{"compound": "zinc-blende SnC", "space_group": "F-43m", "method": "PBEsol", "volume of the conventional unit cell [Å³]": 127.5, "number of atoms in the cell": 8}